Simulation summary

## monoclinic MnFeF$_{5}$ in C2/c, monoclinic, (1 0 $\bar{2}$)-oriented surface, top layer F, then MnFeF$_{3}$
r²SCAN+U results
magnetic moment within the atomic spheres of the uppermost Mn atoms: 4.14 μ_B
magnetic moment within the atomic spheres of the uppermost Fe atoms: 3.95 μ_B